First-principles data

HSE06 hybrid DFT run on Ti₂NbCu₆Al₃ [P4/mmm, no. 123], -1.5% biaxial strain parallel to (001), zero out-of-plane strain finished: magnetization M = 0.20 μB per atom